Simulation summary

Task: estimate the PET-OMAD-S (machine-learned potential) result for SrPbCl4 [R-3m].
Answer: cell volume (hexagonal axes) 496.4 Å³ and number of formula units Z 3

Task: estimate the EAM (force field) result for TiAlAg2 [Cmcm] (remark: doubtful: it relaxed to a cell whose proportions differ from the given one's by over 8%).
Answer: unit cell volume 278.5 Å³, number of atoms in the cell 16 and volume per atom 17.41 Å³

Task: estimate the HSE result for Ti2WC2Si [P-6m2].
Answer: volume of the unit cell (12 atoms) 140.8 Å³

Q: What does r2SCAN+U give for CaV3O7 [Pnma]?
A: The unit cell volume is 573.8 Å³ and the number of formula units Z is 4.

Q: What does GGA-PBE give for thortveitite-type indium germanate?
A: The volume of the conventional unit cell is 297.3 Å³ and the number of atoms in the cell is 22.

Q: What does rev-vdW-DF2 give for MnSbTe3 [C2/m]?
A: The cell volume (Z = 4) is 582.4 Å³.

Q: What does r2SCAN+D3(BJ) give for AuGaF5 [P4/n]?
A: The unit cell volume is 199.1 Å³, the number of atoms in the cell is 14 and the volume per atom is 14.22 Å³.

Task: estimate the GGA-PBE result for tyrrellite (CuCo2Se4).
Answer: volume of the conventional unit cell 1009 Å³ and number of formula units Z 8

Q: What does HSE12s give for LaAg2Ga2 [I4/mmm]?
A: The volume of the conventional unit cell (10 atoms) is 214.7 Å³ and the volume per atom is 21.47 Å³.

Task: estimate the GGA-PBEsol result for klockmannite CuSe [P63/mmc].
Answer: unit cell volume (12 atoms) 233.4 Å³

Q: What does EAM (force field) give for TiCuAg [P6/mmm]?
A: The unit cell volume (Z = 4) is 193.9 Å³ and the volume per atom is 16.16 Å³.

Task: estimate the r2SCAN+U result for NiVO3 [P-1].
Answer: volume of the unit cell (Z = 2) 98.20 Å³

Q: What does GGA-PBE give for yttrium orthoaluminate (YAlO3) [R32]?
A: The volume of the conventional unit cell (hexagonal axes) is 349.1 Å³ and the number of atoms in the cell is 30.

Q: What does PBE0 give for Ba4CaSnSi8B4O28 [Fmm2]?
A: The volume of the conventional unit cell (184 atoms) is 2504 Å³.

Task: estimate the GGA-PBEsol result for BaRuRhP2 [I-4m2].
Answer: cell volume V (10 atoms) 193.0 Å³ and volume per atom 19.30 Å³

Task: estimate the MACE-MPA-0 (machine-learned potential) result for MgPtO2 [R-3m].
Answer: conventional cell volume (hexagonal axes, Z = 3) 142.2 Å³

Task: estimate the r²SCAN result for Zr2CoCuSn2 [P3m1].
Answer: unit cell volume (6 atoms) 111.8 Å³

Task: estimate the SevenNet-l3i5 (machine-learned potential) result for Ag2GeS3 [Cmc21].
Answer: conventional cell volume 553.4 Å³, number of formula units Z 4 and volume per atom 23.06 Å³

Q: What does r2SCAN+rVV10 give for Pb3P2S8 [P213]?
A: The cell volume is 1306 Å³, the number of formula units Z is 4 and the volume per atom is 25.12 Å³.

Task: estimate the LDA result for NiAs-type nickel(II) telluride [P63/mmc].
Answer: volume of the unit cell (4 atoms) 69.31 Å³ and volume per atom 17.33 Å³

Task: estimate the HSE result for Mg2C3 [C2/m].
Answer: volume of the unit cell 108.2 Å³, number of formula units Z 2 and volume per atom 10.82 Å³

Q: What does r2SCAN+rVV10 give for In2TeSe2 [I41md]?
A: The conventional cell volume (Z = 4) is 678.4 Å³ and the volume per atom is 33.92 Å³.

Q: What does WC give for NaLi3B2F10 [C2/m]?
A: The conventional cell volume is 351.2 Å³ and the number of formula units Z is 2.

Q: What does r²SCAN give for L12 Pt3Ga?
A: The unit cell volume is 59.67 Å³ and the number of atoms in the cell is 4.